## Ca2MgRhO6 (space group R-3)
OFR2 results
remark: not the ground state
total magnetic moment: 2.78 μB/formula unit

## spinel MnFe2O4
vdW-DF2 results
total magnetic moment: 5.00 μB/formula unit

## Ta3Ru8Al5 (space group I4/mmm)
r2SCAN results
total magnetic moment: 0.00 μB/formula unit

## CrCoCuPb (space group F-43m)
WC results
remark: doubtful; another spin order may be lower
total magnetic moment: 2.74 μB/formula unit

## Nb2O5 (space group C2)
r2SCAN+rVV10 results
total magnetic moment: 0.00 μB/formula unit

## LaCrSeO6 (space group P-31c)
PBE+U results
remark: other calculations of this phase find no net moment
total magnetic moment: 3.00 μB/formula unit

## Ir3Cu2 (space group R-3m)
r2SCAN results
total magnetic moment: 0.00 μB/formula unit

## GdMo2SbO9 (space group C2/c)
r2SCAN+U results
remark: the magnetic order is undecided
total magnetic moment: 7.00 μB/formula unit

## Cr7C3 (space group Pnma)
OFR2 results
total magnetic moment: 0.00 μB/formula unit

## Fe5Pt5Pd2 (space group C2/m)
r2SCAN results
total magnetic moment: 18.00 μB/formula unit

## L12 MnPt3 (space group Pm-3m)
optB88-vdW results
total magnetic moment: 4.21 μB/formula unit

## chalcopyrite CdSnP2
HSE06 results
total magnetic moment: 0.00 μB/formula unit

## Ti5W3In2 (space group P63/mmc)
r2SCAN results
total magnetic moment: 0.00 μB/formula unit

## HfTi3Ni4 (space group Pm)
r2SCAN results
total magnetic moment: 0.00 μB/formula unit

## PdCoSi (space group Amm2)
PBEsol results
remark: another spin order may be lower
total magnetic moment: 0.57 μB/formula unit

## Na2GeO3 (space group Cmc21)
r2SCAN results
total magnetic moment: 0.00 μB/formula unit